zinc-blende zinc telluride (110) with a chalcopyrite copper aluminum ditelluride (110) overlayer | HSE06 hybrid DFT (remark: this method missed its lab check) | CBO (CuAlTe2 relative to ZnTe) 0.30 eV
tetragonal copper gallium sulfide (110) with a cubic aluminum phosphide (110) overlayer | HSE06 hybrid DFT (remark: this method missed its lab check) | CBO (AlP relative to CuGaS2) -0.02 eV
tetragonal copper gallium telluride (110) with a zinc-blende zinc telluride (110) overlayer | r2SCAN+rVV10 (remark: this method missed its lab check) | CBO (ZnTe relative to CuGaTe2) 0.42 eV